Simulation summary

crystal & space group & method & result \\
\hline
AlNi$_2$Mg & Fm-3m, cubic & PET-OMAD-S (machine-learned potential) & cell volume per atom 13 Å^3/atom \\
CaBaSiO$_4$ & P2$_1$/m, monoclinic & r2SCAN & closest Si–O contact distance 1.62 angstrom; closest Ca–O contact distance 2.35 angstrom; closest Ba–O contact distance 2.60 angstrom \\
La3RuPd2 & P4/mmm & r2SCAN & CIE 1976 lightness 79; a* 0.00; yellowness (b*) 4; C* 4 \\
Ni$_2$MgO$_3$ & I4/mmm, tetragonal & r2SCAN & total magnetic moment per atom 0.0 μB/atom \\